First-principles data

Ra2CaNpO6 (C2/m) / r2SCAN+U / minimum neptunium–oxygen bond distance d_min 2.07 angstrom / minimum calcium–oxygen bond distance d_min 2.32 angstrom / minimum radium–oxygen bond distance d_min 2.88 angstrom
monoclinic Cu2IrBa8 (C2/m) / r2SCAN+rVV10 / convex hull distance ΔE_hull 70 meV atom⁻¹ / E_coh per atom 3.10 eV atom⁻¹ / mass density 4.41 g cm⁻³ / formation energy with SOC -0.026 eV atom⁻¹
cubic IrCaRbH6 (F-43m) / DFT-r2SCAN / convex hull distance ΔE_hull 70 meV atom⁻¹ / E_coh per atom 3.20 eV atom⁻¹ / mass density 4.65 g cm⁻³ / formation energy with SOC -0.539 eV atom⁻¹
tetragonal Ta8N (P42/mnm) / DFT-PBEsol / mass density 16.54 g cm⁻³ / mean nearest-neighbor separation 2.409 angstrom / lattice parameter a 9.551 angstrom / lattice parameter c 3.217 angstrom / average distance from the Ta site to its first coordination shell 2.732 angstrom
hexagonal Mg3KRb2H9 (P63/mmc) / DFT-r2SCAN / first-step weight loss due to H2 release 0.69 %
tetragonal Ni2TiMg (P4/mmm) / DFT-r2SCAN / free-carrier plasma frequency 5.32 eV / r.m.s. Fermi speed 4.54 ×10⁵ m/s / figure of merit ρ0λ 8.19 ×10⁻¹⁶ Ω m² / min. plasma freq. 5.30 eV / Drude plasma energy (maximum over directions) 5.34 eV / best-axis ρλ 7.53 ×10⁻¹⁶ Ω m²
hexagonal Ni6VTi (P-6m2) / DFT-r2SCAN / average Bader charge of Ti 1.46 e / average Bader charge of V 1.17 e / average Bader charge of Ni -0.44 e
trigonal V2YBa2F11 (P32) / DFT-HSE06 / largest magnitude of the magnetisation integrated over one V-centred atomic sphere 2.24 Bohr magnetons
LaTaN2 (R-3m) / DFT-r2SCAN / interband ε2 at 0.5 eV 54 / interband ε2 at 0.75 eV 24 / interband ε2 at 1 eV 22 / interband ε2 at 1.25 eV 21 / interband ε2 at 1.5 eV 24 / interband ε2 at 2 eV 7.9
monoclinic HfTl2Se3 (P21/m), Nb(Hf) defect, at the chemical potential limit most favorable to the defect / r2SCAN+rVV10 with HSE06 band edges / defect formation energy ΔHD,q (q = +1, EF = EV) 0.47 eV / defect formation energy ΔHD,q (q = 0, EF = EV) 0.65 eV / defect formation energy ΔHD,q (q = -1, EF = EV) 1.29 eV / defect formation energy ΔHD,q (q = -2, EF = EV) 2.25 eV / defect formation energy ΔHD,q (q = -3, EF = EV) 3.61 eV
orthorhombic AlScMnS4 (Imma) / DFT-r2SCAN / Mn phonon band center 133 cm^-1 / Sc phonon band center 207 cm^-1 / Al phonon band center 307 cm^-1 / S phonon band center 243 cm^-1
orthorhombic ZrGaCuS3 (Cmcm) / DFT-HSE06 / theoretical minimum direct energy gap 1.28 eV / theoretical band gap with SOC 1.24 eV